| crystal | space group | method | remark | result |
|---|---|---|---|---|
| bowieite (Rh2S3) | - | BEEF-vdW | - | conventional cell volume (20 atoms) 324.8 Å³ |
| orthorhombic SnSe | Pnma, No. 62 | LDA | - | volume of the unit cell 201.2 Å³; number of atoms in the cell 8 |
| Ti2AuC | R-3m, No. 166 | r2SCAN | - | unit-cell volume (hexagonal axes, 12 atoms) 166.6 Å³ |
| monoclinic ZrO2 | P21/c, No. 14 | SevenNet-l3i5 (machine-learned potential) | - | unit-cell volume 146.8 Å³; number of atoms in the cell 12 |
| zinc-blende PbSe | - | r2SCAN | - | cell volume (Z = 4) 321.1 Å³ |
| WTiO4 | Cmmm | CHGNet 0.3.0 (machine-learned potential) | doubtful: it relaxed to a cell whose proportions differ from the given one's by over 8% | unit cell volume 138.5 Å³; number of atoms in the cell 12; volume per atom 11.54 Å³ |
| CsBaSb | P-62m | r2SCAN | - | unit cell volume (Z = 3) 429.8 Å³; volume per atom 47.75 Å³ |
| Y2ScInAs4 | I-4m2 | PBEsol | - | conventional cell volume 366.3 Å³; number of formula units Z 2; volume per atom 22.89 Å³ |
| Eu3Zn6As5P | P31m, No. 157 | PBEsol | - | cell volume V (15 atoms) 306.6 Å³ |
| KCu2AsS3 | P-1 | HSE06 | - | volume of the conventional unit cell 590.8 Å³; number of formula units Z 4 |
| LaNi2B2 | C2/c, No. 15 | PBEsol | - | volume of the unit cell (Z = 4) 256.2 Å³; volume per atom 12.81 Å³ |
| K2IrVO6 | Fm-3m, No. 225 | r2SCAN | - | cell volume V 452.4 Å³; number of formula units Z 4; volume per atom 11.31 Å³ |
| SnSSe | R3m, No. 160 | PBE+D3(BJ) | - | unit-cell volume (hexagonal axes, Z = 3) 203.2 Å³ |
| In2BP3 | I-4m2, No. 119 | r2SCAN | - | unit cell volume 244.8 Å³; number of atoms in the cell 12 |
| Ba2Au | I4/mcm | PBEsol | - | conventional cell volume 460.9 Å³; number of formula units Z 4; volume per atom 38.41 Å³ |
| ordered Hf1.5Ti0.5N | Amm2, No. 38 | PBEsol | - | cell volume V (12 atoms) 172.8 Å³ |
| Mn2Au8In | C2/m, No. 12 | r2SCAN | - | volume of the unit cell (Z = 2) 384.1 Å³ |
| Nb3Te4 | P63/m, No. 176 | PET-MAD-S 1.6 (machine-learned potential) | - | cell volume V (14 atoms) 371.1 Å³ |
| GaAl3As2PSb | Pm | r2SCAN | - | unit cell volume 190.4 Å³; number of formula units Z 1 |
| SrClBr | P4/nmm, No. 129 | PBEsol | - | volume of the conventional unit cell 180.4 Å³; number of formula units Z 2 |
| ordered Ge0.75Si0.25 | Pmma, No. 51 | SOGGA11 | - | unit cell volume (8 atoms) 175.5 Å³; volume per atom 21.94 Å³ |
| In3Al2P4Sb | Imm2, No. 44 | HSE06 | - | unit cell volume (20 atoms) 502.1 Å³ |
| Ga2AlN2P | P3m1, No. 156 | MS-PBEl | - | volume of the unit cell 166.3 Å³; number of formula units Z 2 |
| Cd8S2O3SeTe2 | Pmm2, No. 25 | SevenNet-0 (machine-learned potential) | doubtful: it relaxed to a cell whose proportions differ from the given one's by over 8% | unit cell volume 399.2 Å³; number of formula units Z 1 |
| YScGaN3 | P3m1, No. 156 | PBE | - | unit cell volume 71.93 Å³; number of formula units Z 1 |
| AgZn2AlTe4 | I-42m, No. 121 | r2SCAN | - | unit cell volume (Z = 2) 474.1 Å³ |
| Rb2VCl4 | Cmcm | r2SCAN+rVV10 | - | unit cell volume (28 atoms) 784.8 Å³ |
| InAlSb2 | P-4m2 | r2SCAN | - | cell volume 128.6 Å³; number of formula units Z 1 |
| V2Cr3 | I4/mmm, No. 139 | r2SCAN | - | unit cell volume (Z = 2) 127.4 Å³ |
| RbPbIrH6 | P3m1 | PBEsol | - | unit cell volume 124.7 Å³; number of atoms in the cell 9; volume per atom 13.85 Å³ |
| In2SSe2 | I41md, No. 109 | SevenNet-l3i5 (machine-learned potential) | - | cell volume 707.2 Å³; number of formula units Z 4 |
| Mg2Co2Pb | P4/mbm | HSE06 | doubtful: the cell isn't fully relaxed | cell volume V (Z = 2) 188.5 Å³ |